Simulation summary

* monoclinic MoZnO$_{4}$, electrons as charge carriers: HSE06 + spin-orbit coupling max. power factor/τ (T = 300 K) 4.7 ×10¹⁰ W/(m K² s), max. power factor/τ (T = 600 K) 13 ×10¹⁰ W/(m K² s), max. power factor/τ (T = 900 K) 22 ×10¹⁰ W/(m K² s)
* CaTiP2O8 (space group No. 12), holes in the valence band: r2SCAN + spin-orbit coupling max. power factor/τ (T = 300 K) 17 ×10¹⁰ W/(m K² s), max. power factor/τ (T = 600 K) 27 ×10¹⁰ W/(m K² s), max. power factor/τ (T = 900 K) 32 ×10¹⁰ W/(m K² s)
* Ga$_{2}$SeS$_{2}$ (space group Imm2), electrons as charge carriers: HSE06 + spin-orbit coupling maximum PF/τ at 300 K with a Seebeck coefficient of at least 100 μV/K in magnitude 2.0 ×10¹⁰ W/(m K² s), maximum PF/τ at 600 K with a Seebeck coefficient of at least 100 μV/K in magnitude 11 ×10¹⁰ W/(m K² s), maximum PF/τ at 900 K with a Seebeck coefficient of at least 100 μV/K in magnitude 37 ×10¹⁰ W/(m K² s)
* Ag2MgSnS4 (space group P-42m), electrons: r2SCAN + spin-orbit coupling (remark: The undoped crystal's own electrons and holes change the coefficient by 10 μV/K or more up to 10¹⁸ per cm³ at 900 K, and the second set's often at heavier doping and lower temperature too. Those values hang on the gap, and on giving electrons and holes the same relaxation time. r2SCAN usually makes a gap too narrow. HSE06 gives these bands a gap of 1.58 eV) maximum PF/τ at 300 K with a Seebeck coefficient of at least 100 μV/K in magnitude 3.0 ×10¹⁰ W/(m K² s)
* PtK$_{2}$Br$_{4}$ (space group P4/mmm), holes in the valence band: r2SCAN + spin-orbit coupling (remark: The undoped crystal's own electrons and holes change the coefficient by 10 μV/K or more up to 10¹⁸ per cm³ at 900 K, and the second set's often at heavier doping and lower temperature too. Those values hang on the gap, and on giving electrons and holes the same relaxation time. r2SCAN usually makes a gap too narrow. HSE06 gives these bands a gap of 2.53 eV) max. power factor/τ (T = 300 K) 8.2 ×10¹⁰ W/(m K² s), max. power factor/τ (T = 600 K) 13 ×10¹⁰ W/(m K² s), max. power factor/τ (T = 900 K) 12 ×10¹⁰ W/(m K² s)
* chalcopyrite ZnGeAs2 (space group I-42d), electrons: r2SCAN + spin-orbit coupling (remark: The undoped crystal's own electrons and holes change the coefficient by 10 μV/K or more up to 10¹⁸ per cm³ at 900 K, and the second set's often at heavier doping and lower temperature too. Those values hang on the gap, and on giving electrons and holes the same relaxation time. r2SCAN usually makes a gap too narrow. HSE06 gives these bands a gap of 0.96 eV) max. power factor/τ (T = 300 K) 11 ×10¹⁰ W/(m K² s), max. power factor/τ (T = 600 K) 39 ×10¹⁰ W/(m K² s), max. power factor/τ (T = 900 K) 74 ×10¹⁰ W/(m K² s)
* AlSiTe (space group R-3m), electrons as charge carriers: r2SCAN + spin-orbit coupling (remark: The undoped crystal's own electrons and holes change the coefficient by 10 μV/K or more up to 10¹⁸ per cm³ at 900 K, and the second set's often at heavier doping and lower temperature too. Those values hang on the gap, and on giving electrons and holes the same relaxation time. r2SCAN usually makes a gap too narrow. HSE06 gives these bands a gap of 1.44 eV) maximum PF/τ at 300 K with a Seebeck coefficient of at least 100 μV/K in magnitude 24 ×10¹⁰ W/(m K² s)
* WSc$_{2}$Ba$_{3}$O$_{9}$ (space group P-3m1), electrons as charge carriers: HSE06 + spin-orbit coupling max. power factor/τ (T = 300 K) 27 ×10¹⁰ W/(m K² s), max. power factor/τ (T = 600 K) 45 ×10¹⁰ W/(m K² s), max. power factor/τ (T = 900 K) 51 ×10¹⁰ W/(m K² s)
* NaLaS$_{2}$O$_{8}$ (space group P-1), holes in the valence band: r2SCAN + spin-orbit coupling (remark: The holes are so heavy that they may hop rather than move in bands, which the calculation assumes) max. power factor/τ (T = 300 K) 7.9 ×10¹⁰ W/(m K² s), max. power factor/τ (T = 600 K) 8.7 ×10¹⁰ W/(m K² s), max. power factor/τ (T = 900 K) 8.4 ×10¹⁰ W/(m K² s)
* AgLaBaO$_{3}$ (space group P2$_{1}$/m), electrons as charge carriers: HSE06 + spin-orbit coupling maximum PF/τ at 300 K with a Seebeck coefficient of at least 100 μV/K in magnitude 7.1 ×10¹⁰ W/(m K² s)
* Rb$_{3}$CoC$_{6}$N$_{6}$ (space group P2$_{1}$/c), electrons as charge carriers: r2SCAN + spin-orbit coupling (remark: The electrons are so heavy that they may hop rather than move in bands, which the calculation assumes) max. power factor/τ (T = 300 K) 1.6 ×10¹⁰ W/(m K² s), max. power factor/τ (T = 600 K) 1.1 ×10¹⁰ W/(m K² s), max. power factor/τ (T = 900 K) 0.80 ×10¹⁰ W/(m K² s)
* Al$_{2}$BaSe$_{4}$ (space group Cccm), electrons as charge carriers: HSE06 + spin-orbit coupling maximum PF/τ at 300 K with a Seebeck coefficient of at least 100 μV/K in magnitude 3.1 ×10¹⁰ W/(m K² s)
* ZrHf$_{3}$Sr$_{4}$O$_{12}$ (space group P-1), electrons as charge carriers: r2SCAN + spin-orbit coupling max. power factor/τ (T = 300 K) 9.3 ×10¹⁰ W/(m K² s), max. power factor/τ (T = 600 K) 32 ×10¹⁰ W/(m K² s), max. power factor/τ (T = 900 K) 59 ×10¹⁰ W/(m K² s)
* kravtsovite (Ag$_{2}$PdS), electrons as charge carriers: r2SCAN + spin-orbit coupling (remark: The undoped crystal's own electrons and holes change the coefficient by 10 μV/K or more up to 10²¹ per cm³ at 300 K, up to 10²¹ at 600 K and up to 10²¹ at 900 K, and the second set's often at heavier doping and lower temperature too. Those values hang on the overlap, and on giving electrons and holes the same relaxation time. r2SCAN can close a real gap. HSE06 gives these bands no gap) max. power factor/τ (T = 300 K) 0.12 ×10¹⁰ W/(m K² s), max. power factor/τ (T = 600 K) 1.4 ×10¹⁰ W/(m K² s), max. power factor/τ (T = 900 K) 5.7 ×10¹⁰ W/(m K² s)
* BeRb$_{2}$F$_{4}$ (space group Pnma), electrons as charge carriers: HSE06 + spin-orbit coupling max. power factor/τ (T = 300 K) 3.0 ×10¹⁰ W/(m K² s), max. power factor/τ (T = 600 K) 8.3 ×10¹⁰ W/(m K² s), max. power factor/τ (T = 900 K) 15 ×10¹⁰ W/(m K² s)
* Be$_{2}$(BO$_{3}$)(OH)·H$_{2}$O (space group P1), holes in the valence band: r2SCAN + spin-orbit coupling (remark: The holes are so heavy that they may hop rather than move in bands, which the calculation assumes) max. power factor/τ (T = 300 K) 17 ×10¹⁰ W/(m K² s), max. power factor/τ (T = 600 K) 18 ×10¹⁰ W/(m K² s), max. power factor/τ (T = 900 K) 16 ×10¹⁰ W/(m K² s)
* Rh$_{3}$HfB (space group Pm-3m), electrons as charge carriers: HSE06 + spin-orbit coupling max. power factor/τ (T = 300 K) 4.3 ×10¹⁰ W/(m K² s), max. power factor/τ (T = 600 K) 12 ×10¹⁰ W/(m K² s), max. power factor/τ (T = 900 K) 23 ×10¹⁰ W/(m K² s)
* kesterite SnMgCu$_{2}$Se$_{4}$, electrons as charge carriers: HSE06 + spin-orbit coupling maximum PF/τ at 300 K with a Seebeck coefficient of at least 100 μV/K in magnitude 1.4 ×10¹⁰ W/(m K² s), maximum PF/τ at 600 K with a Seebeck coefficient of at least 100 μV/K in magnitude 9.0 ×10¹⁰ W/(m K² s)
* pilsenite (Bi$_{4}$Te$_{3}$), holes in the valence band: r2SCAN + spin-orbit coupling (remark: The undoped crystal's own electrons and holes change the coefficient by 10 μV/K or more up to 10¹⁹ per cm³ at 300 K, up to 10²⁰ at 600 K and up to 10²⁰ at 900 K, and the second set's often at heavier doping and lower temperature too. Those values, of which some even have their sign reversed, hang on the overlap, and on giving electrons and holes the same relaxation time. r2SCAN can close a real gap) max. power factor/τ (T = 300 K) 20 ×10¹⁰ W/(m K² s)
* BaZnOS (space group Cmcm), electrons: r2SCAN + spin-orbit coupling max. power factor/τ (T = 300 K) 3.5 ×10¹⁰ W/(m K² s), max. power factor/τ (T = 600 K) 12 ×10¹⁰ W/(m K² s), max. power factor/τ (T = 900 K) 24 ×10¹⁰ W/(m K² s)
* O3-RhNaO$_{2}$ (space group R-3m), holes in the valence band: HSE06 + spin-orbit coupling max. power factor/τ (T = 300 K) 23 ×10¹⁰ W/(m K² s), max. power factor/τ (T = 600 K) 36 ×10¹⁰ W/(m K² s), max. power factor/τ (T = 900 K) 43 ×10¹⁰ W/(m K² s)
* Bi4Ti3O12 (space group Cc), holes: HSE06 + spin-orbit coupling max. power factor/τ (T = 300 K) 8.5 ×10¹⁰ W/(m K² s), max. power factor/τ (T = 600 K) 11 ×10¹⁰ W/(m K² s), max. power factor/τ (T = 900 K) 13 ×10¹⁰ W/(m K² s)
* TaCsB$_{2}$O$_{6}$ (space group Pmn2$_{1}$), holes in the valence band: HSE06 + spin-orbit coupling max. power factor/τ (T = 300 K) 23 ×10¹⁰ W/(m K² s), max. power factor/τ (T = 600 K) 42 ×10¹⁰ W/(m K² s), max. power factor/τ (T = 900 K) 51 ×10¹⁰ W/(m K² s)
* Mg$_{3}$Sb$_{2}$ (space group P-3m1), holes in the valence band: HSE06 + spin-orbit coupling max. power factor/τ (T = 300 K) 3.6 ×10¹⁰ W/(m K² s), max. power factor/τ (T = 600 K) 9.2 ×10¹⁰ W/(m K² s), max. power factor/τ (T = 900 K) 21 ×10¹⁰ W/(m K² s)